GdSc3O6 (P21/m); r²SCAN; volume of the conventional unit cell (20 atoms): 233.0 Å³; volume per atom: 11.65 Å³
Ti2TaTe6 (C2/m); r2SCAN+rVV10; volume of the conventional unit cell: 493.7 Å³; number of atoms in the cell: 18; volume per atom: 27.43 Å³
orthorhombic GeTe; PBEsol (remark: doubtful); volume of the conventional unit cell: 211.8 Å³; number of atoms in the cell: 8
Cd2MgS3 (P3m1); PBE; volume of the conventional unit cell (Z = 1): 150.6 Å³